DFT results

Formula; Theory; Valence-band offset (SiS2 minus CdTe) [eV]; Conduction-band offset (SiS2 minus CdTe) [eV]
Ibam SiS2(100) on F-43m CdTe(111)B; r2SCAN+rVV10 with HSE06 band edges; -2.17; 0.41